- zirconium ruthenium rhodium arsenide (Zr4Ru5Rh2As6) (space group I-4m2, #119): DFT-PBE ρ_calc 9.20 g cm⁻³, cohesive energy of the solid 5.88 eV per atom, DOS(E_F) 0.37 per eV per atom
- thallium tantalum oxide (TlTaO3) (space group R3m, #160): DFT-r2SCAN ρ_calc 10.70 g cm⁻³, energy relative to competing phases 92 meV atom⁻¹, cohesive energy of the solid 6.10 eV per atom
- MoSe2 (space group P31m): r2SCAN+rVV10 ρ_calc 6.64 g cm⁻³, energy relative to competing phases 173 meV atom⁻¹, cohesive energy of the solid 4.38 eV per atom; vs expt.: MoSe2 (2H, P63/mmc): density 6.9 g/cm³; MoSe2 (P63/mmc): cohesive energy 4.55 eV per atom (heats of formation)
- La-Pt-Be compound LaPt3Be2 (space group P6/mmm, #191): DFT-r2SCAN ρ_calc 13.14 g cm⁻³, cohesive energy of the solid 5.78 eV per atom, DOS(E_F) 0.30 per eV per atom
- CsHSeO4 (space group P21/c): r2SCAN+rVV10 ρ_calc 3.92 g cm⁻³, energy relative to competing phases -12 meV atom⁻¹, cohesive energy of the solid 3.70 eV per atom
- actinium copper technetium oxide (Ac2CuTcO6) (space group P21/c, #14): DFT-r2SCAN ρ_calc 9.05 g cm⁻³, energy relative to competing phases -16 meV atom⁻¹, cohesive energy of the solid 6.00 eV per atom
- Sr-Pd compound Sr2Pd (space group I4/mmm, #139): DFT-PBE ρ_calc 4.44 g cm⁻³, energy relative to competing phases 76 meV atom⁻¹, cohesive energy of the solid 2.71 eV per atom, DOS(E_F) 0.66 per eV per atom
- cobalt beryllium silicide (Co4Be3Si) (space group I4/mmm, #139): DFT-r2SCAN ρ_calc 6.77 g cm⁻³, cohesive energy of the solid 4.75 eV per atom, DOS(E_F) 0.30 per eV per atom